Computed values

ScPd/Ga2AsP(001) by r²SCAN with HSE06 band edges (remark: this method failed its lab check) -> n-type Schottky barrier height 0.83 eV, p-type Schottky barrier height 0.98 eV
Ta(110)/1L Sb2Te3 contact by r²SCAN+rVV10 with HSE06 band edges (remark: the sheet didn't stay whole; this method failed a lab check: a barrier's change between two contacts, against spectra) -> n-type Schottky barrier height -0.151 eV, p-type Schottky barrier height 0.885 eV
hexagonal Zn(0001) deposited on cubic Na2Se(111) by r²SCAN+rVV10 with HSE06 band edges (remark: this method failed a lab check: a barrier's change between two metals on one substrate) -> n-type Schottky barrier height 1.09 eV, p-type Schottky barrier height 1.85 eV
monoclinic ZrTe3(001) deposited on tetragonal MgF2(100) by r²SCAN+rVV10 with HSE06 band edges (remark: this method failed a lab check: a barrier's change between two metals on one substrate) -> n-type Schottky barrier height 3.26 eV, p-type Schottky barrier height 6.38 eV
cubic MgPd(100) deposited on orthorhombic ThS2(100) by r²SCAN+rVV10 with HSE06 band edges (remark: this method failed a lab check: a barrier's change between two metals on one substrate) -> n-type Schottky barrier height -0.0157 eV, p-type Schottky barrier height 1.66 eV
PdSb/CdS(10-10) by r²SCAN with HSE06 band edges (remark: this method failed its lab check) -> n-type Schottky barrier height 0.62 eV, p-type Schottky barrier height 1.54 eV
CrP2/3C-SiC(100) by r²SCAN with HSE06 band edges (remark: this method failed its lab check) -> n-type Schottky barrier height 0.07 eV, p-type Schottky barrier height 2.15 eV
film of Ir(001) on Ti-terminated orthorhombic perovskite-type CaTiO3(010) by r²SCAN+rVV10 with HSE06 band edges -> n-type Schottky barrier height 0.89 eV
Zr/AlGaSb2(110) by r²SCAN with HSE06 band edges (remark: this method failed a lab check: a barrier's change between two contacts on one III–V crystal; this method failed a lab check: a barrier's change between two nitrides or other such compounds on Si or Ge) -> n-type Schottky barrier height 0.46 eV, p-type Schottky barrier height 0.38 eV
TiSe2/1L WSSe (Se side down) contact by r²SCAN+rVV10 with HSE06 band edges (remark: this method failed a lab check: a barrier's change between two contacts, against spectra) -> n-type Schottky barrier height 1.917 eV, p-type Schottky barrier height 0.013 eV
orthorhombic BaPd(010) deposited on tetragonal KN3(112) by r²SCAN+rVV10 with HSE06 band edges (remark: this method failed a lab check: a barrier's change between two metals on one substrate) -> n-type Schottky barrier height 1.11 eV, p-type Schottky barrier height 4.41 eV
Fm-3m TaN(100) on I-42m Cu2CdGeTe4(001) by r²SCAN+rVV10 with HSE06 band edges (remark: this method failed a lab check: a barrier's change between two metals on one substrate) -> n-type Schottky barrier height 0.13 eV, p-type Schottky barrier height 0.40 eV
NbRh/BAs(001) by r²SCAN with HSE06 band edges (remark: this method failed its lab check) -> n-type Schottky barrier height 1.30 eV, p-type Schottky barrier height 0.46 eV
Cu3Au(111) on Hf-ended SrHfO3(010) (orthorhombic perovskite structure) by r²SCAN+rVV10 with HSE06 band edges -> n-type Schottky barrier height 2.72 eV
1T-TaS2/1L HfS2 contact by r²SCAN+rVV10 with HSE06 band edges (remark: this method failed a lab check: a barrier's change between two contacts, against spectra) -> n-type Schottky barrier height 0.394 eV, p-type Schottky barrier height 1.66 eV
V3Rh/ZnO(10-10) by r²SCAN with HSE06 band edges (remark: this method failed its lab check) -> n-type Schottky barrier height -0.01 eV, p-type Schottky barrier height 2.51 eV
fluorite-type NiSi2(110) deposited on triclinic In4Sn3O12(100) by r²SCAN+rVV10 with HSE06 band edges (remark: this method failed a lab check: a barrier's change between two metals on one substrate) -> n-type Schottky barrier height -0.56 eV, p-type Schottky barrier height 3.34 eV
Au3Cu/AlGaN2(000-1) by r²SCAN with HSE06 band edges (remark: this method failed its lab check) -> n-type Schottky barrier height 3.46 eV, p-type Schottky barrier height 0.72 eV
rhombohedral PdCoO2(0001) deposited on trigonal Ge2Sb2Te5(0001) by r²SCAN+rVV10 with HSE06 band edges (remark: this method failed a lab check: a barrier's change between two metals on one substrate) -> n-type Schottky barrier height 0.03 eV, p-type Schottky barrier height 0.30 eV
α-Al(100) deposited on half-Heusler TaRuSb(110), fit 2 by r²SCAN+rVV10 with HSE06 band edges (remark: this method failed a lab check: a barrier's change between two metals on one substrate) -> n-type Schottky barrier height 0.397 eV, p-type Schottky barrier height 0.850 eV
MoSi2/AlGaN2(000-1) by r²SCAN with HSE06 band edges (remark: this method failed its lab check) -> n-type Schottky barrier height 0.72 eV, p-type Schottky barrier height 3.46 eV
monoclinic Ta2Se3(10-1) deposited on orthorhombic Sr2PdO3(001) by r²SCAN+rVV10 with HSE06 band edges (remark: this method failed a lab check: a barrier's change between two metals on one substrate) -> n-type Schottky barrier height 1.12 eV, p-type Schottky barrier height 0.91 eV
monolayer PtTe2 on Pd(100) by r²SCAN+rVV10 with HSE06 band edges (remark: this method failed a lab check: a barrier's change between two contacts, against spectra) -> n-type Schottky barrier height 0.971 eV, p-type Schottky barrier height -0.32 eV
Pd(111)/1L SnS2 contact by r²SCAN+rVV10 with HSE06 band edges (remark: this method failed a lab check: a barrier's change between two contacts, against spectra) -> n-type Schottky barrier height 0.395 eV, p-type Schottky barrier height 2.069 eV
tetragonal TaMoN(001) deposited on cubic SrTe(100) by r²SCAN+rVV10 with HSE06 band edges (remark: this method failed a lab check: a barrier's change between two metals on one substrate) -> n-type Schottky barrier height 0.157 eV, p-type Schottky barrier height 2.04 eV
V2H/3C-SiC(110) by r²SCAN with HSE06 band edges (remark: this method failed its lab check) -> n-type Schottky barrier height 0.35 eV, p-type Schottky barrier height 1.87 eV
YNi3 on 4H-SiC(0001) by r²SCAN with HSE06 band edges (remark: this method failed its lab check) -> n-type Schottky barrier height 1.44 eV, p-type Schottky barrier height 1.69 eV
WC-type ZrTe(10-10) deposited on tetragonal CdSiAs2(101) by r²SCAN+rVV10 with HSE06 band edges (remark: this method failed a lab check: a barrier's change between two metals on one substrate) -> n-type Schottky barrier height 0.609 eV, p-type Schottky barrier height 0.845 eV
YPd3/GaN(0001) by r²SCAN with HSE06 band edges (remark: this method failed its lab check) -> n-type Schottky barrier height 1.45 eV, p-type Schottky barrier height 1.70 eV
N in place of Si at the interface of TiSi(001) on Si(111), 1.95×10¹⁴ per cm² by HSE06 (remark: another sort of site lies lower; a lone dopant may differ; an idealized interface; the same calculation in r2SCAN failed its lab check) -> electron SBH 0.20 eV, Schottky barrier height to p-type material, φBp 0.95 eV
Ru(10-11)/1L MoSSe (Se side down) contact by r²SCAN+rVV10 with HSE06 band edges (remark: this method failed a lab check: a barrier's change between two contacts, against spectra) -> n-type Schottky barrier height 0.996 eV, p-type Schottky barrier height 0.951 eV
α-Ta(111) deposited on apatite Ca5P3O12F(0001) by r²SCAN+rVV10 with HSE06 band edges (remark: this method failed a lab check: a barrier's change between two metals on one substrate) -> n-type Schottky barrier height 2.67 eV, p-type Schottky barrier height 4.88 eV